Computed values

Task: estimate the r2SCAN result for Rb2O2 (space group Immm).
Answer: net moment 0.00 μB/formula unit

Task: estimate the r2SCAN result for Pd5ZnAl5 (space group P3m1).
Answer: magnetic moment 0.00 μB/formula unit

Task: estimate the r2SCAN+rVV10 result for CrZrAs2 (space group P-3m1).
Answer: total magnetic moment 0.00 μB/formula unit

Task: estimate the r2SCAN+rVV10 result for La2Ni2I (space group P63/mmc).
Answer: magnetic moment per formula unit 0.00 μB

Task: estimate the LDA result for Ni3Au5 (space group P4mm) (remark: another spin order may be lower).
Answer: magnetic moment 0.82 μB per formula unit

Q: What does r2SCAN give for MoOsIr2 (space group Cmcm)?
A: The magnetic moment is 0.00 μB/formula unit.

Task: estimate the HSE06+D3 result for Bi2Sb2Te3Se3 (space group R3m).
Answer: net magnetic moment 0.00 μB per formula unit

Task: estimate the rev-vdW-DF2 result for NbMoO3BrF4 (space group P-1).
Answer: total magnetic moment per formula unit 0.00 μ_B

Q: What does r2SCAN give for Y3Se2S (space group Immm)?
A: The net moment is 0.00 μB/formula unit.

Task: estimate the HSE06 result for ZnGe3AsF (space group Imma).
Answer: magnetic moment per formula unit 0.00 μB

Task: estimate the r2SCAN+U result for MnScThO5 (space group Pbam).
Answer: net magnetisation 0.00 μB per formula unit

Q: What does HSE06+D3 give for PbPTe3 (space group R-3)?
A: The magnetic moment per formula unit is 0.00 μB.

Q: What does r2SCAN give for Co2Cu2Ag3Al (space group P4mm) (remark: doubtful; another spin order may be lower)?
A: The magnetic moment per formula unit is 1.72 μB.

Task: estimate the TM result for Mn4Pt4BiSb3 (space group P-43m) (remark: another spin order may be lower).
Answer: net moment 16.21 μB/formula unit

Task: estimate the r2SCAN result for EuNiSbH (space group P3m1).
Answer: net moment per formula unit 0.00 μB

Q: What does r2SCAN give for TbNbRu2 (space group Fm-3m) (remark: 4f moments left out)?
A: The magnetic moment per formula unit is 0.00 μB.

Task: estimate the r2SCAN+U result for La2BiNiO6 (space group P21/c).
Answer: magnetic moment per formula unit 1.03 μB

Task: estimate the r2SCAN+rVV10 result for 1T-zirconium ditelluride (space group P-3m1).
Answer: magnetic moment 0.00 μB per formula unit

Task: estimate the r2SCAN+U result for NaCaMgFeSi4O12 (space group C2).
Answer: total spin moment 0.00 μB per formula unit

Q: What does r2SCAN+rVV10 give for alpha-aluminum arsenate?
A: The net magnetic moment is 0.00 μB per formula unit.

Q: What does r2SCAN give for ScCrSi (space group P4/nmm)?
A: The net magnetic moment is 0.00 μB per formula unit.

Q: What does r2SCAN give for Ti5CuBi3 (space group P63/mcm)?
A: The total magnetic moment per formula unit is 0.00 μ_B.

Task: estimate the HISS result for CoO8Cl2 (space group R-3).
Answer: magnetic moment 3.00 μB per formula unit

Q: What does r2SCAN give for NbCoSn (space group F-43m)?
A: The net moment is 0.00 μB/formula unit.

Task: estimate the PBEsol result for iron platinum (FePt) (space group Pm-3m) (remark: not the ground state).
Answer: magnetic moment 3.40 μB/formula unit

Task: estimate the HSE06 result for GeCr2VSe6 (space group R3).
Answer: net magnetic moment 7.07 μB per formula unit

Task: estimate the PBE+U result for BaVGe2O7 (space group Cmcm) (remark: another spin order may be lower).
Answer: total spin moment per formula unit 1.00 μB

Task: estimate the r2SCAN result for Pd2AgAu (space group I4/mmm).
Answer: total spin moment 0.00 μB per formula unit

Task: estimate the r2SCAN result for Fe2Ni5 (space group R-3m) (remark: another spin order may be lower).
Answer: total magnetic moment per formula unit 9.12 μB

Q: What does rev-vdW-DF2 give for W2VS4Te2 (space group P3m1) (remark: another spin order may be lower)?
A: The net moment per formula unit is 0.88 μB.

Task: estimate the r2SCAN+U result for Rb3MoO4 (space group Pnma) (remark: the magnetic order is undecided).
Answer: net magnetisation 1.00 μB per formula unit

Q: What does PBEsol+SOC give for Cr2NiCu (space group P4/mmm)?
A: The total spin moment per formula unit is 0.01 μB.